Computed values

crystal, space group, theory, cell volume V (56 atoms) [Å³], volume per atom [Å³]
Ag7AsS6, P213, r²SCAN, 1161, 20.73